DFT results

compound & space group & system & method & remark & result \\
\hline
monoclinic KIn$_5$S$_8$ & C2/m, monoclinic & - & HSE06 & - & theoretical band gap 2.33 eV \\
tetragonal Ti$_2$MnSi$_2$ & P4/mbm, tetragonal & - & r²SCAN & - & absorption of a small sphere in water (400 to 700 nm) 14 μm²/μm³; absorption of a small sphere in water (700 to 1350 nm) 5.1 μm²/μm³ \\
BaMg9Rh2 & I41/amd & - & r²SCAN & - & density 3.49 g/cm³; energy above competing phases 14 meV/atom; cohesive energy 2.61 eV/atom; states at Fermi level 0.50 per eV per atom \\
zinc blende boron arsenide & - & Ta$_\text{i}$ diffusion, q=0, unpaired electrons: 1 & HSE06 & this method missed its lab check & migration barrier (in all three dimensions) 3.17 eV \\
amorphous W70Ti30 & - & - & r²SCAN & a learned potential made the glass & density 14.355 g/cm³; mean coordination 12.865; mean bond length 2.888 Å; formation energy 0.269 eV/atom \\
monoclinic Pd$_2$Cl$_5$F$_3$ & Cm, monoclinic & - & r²SCAN & without LO-TO splitting & highest zone-center phonon 623 cm⁻¹ \\
cubic K$_2$DyNpO$_6$ & Fm$\bar{3}$m, cubic & - & r2SCAN shifted to the HSE06 gap & 4f levels left out & refractive index at long wavelengths 2.02; electronic permittivity 4.07; refractive index at 589 nm 2.09; Abbe number 18; onset of direct absorption at 1 per μm 3.94 eV; theoretical onset above band gap 0.84 eV \\
La6P3TeS2 & C2/m & - & r2SCAN+rVV10 & - & elastic constant (C46) -10.6 GPa \\
RuCoNi & Pmm2 & - & PBEsol & - & volume 11.5 Å³ per atom \\
monoclinic MnFeB$_2$ & P2$_1$/m, monoclinic & - & r²SCAN & - & theoretical band gap 0.00 eV \\
bcc dysprosium & - & - & r²SCAN & - & states at the Fermi level 2.20 per eV per atom \\
paradamite (Zn$_2$(AsO$_4$)(OH)) & - & - & r²SCAN & - & bulk over shear modulus 2.13; longitudinal sound speed 4.90 km/s; transverse sound speed 2.63 km/s; mean sound speed 2.94 km/s; Debye temperature 387 K; minimum lattice thermal conductivity 1.1 W/(m K) \\
C10H22Br2N4O2 & P-1 & - & r2SCAN+rVV10 & - & elastic constant (C24) -1.8 GPa; elastic constant (C25) 5.8 GPa; elastic constant (C26) -0.2 GPa; elastic constant (C34) 2.3 GPa; elastic constant (C35) -0.9 GPa; elastic constant (C36) 3.0 GPa \\
tetragonal Pb$_2$AcInTe$_4$ & I$\bar{4}$m2, tetragonal & - & r2SCAN+rVV10 & - & volume 35.8 Å³ per atom \\
monoclinic CsWCl$_6$ (cesium hexachlorotungstate(V)) & C2/c, monoclinic & (10$\bar{1}$) surface, terminated by Cl over Cl and Cl & r2SCAN+U+rVV10 & - & surface energy 0.16 J/m² \\
monoclinic CsH$_2$AsO$_3$S & Cm, monoclinic & - & r2SCAN shifted to the HSE06 gap & - & refractive index at 589 nm (at 32° from a) 1.68; refractive index at 589 nm (along b) 1.68; refractive index at 589 nm (at 17° from c) 1.84 \\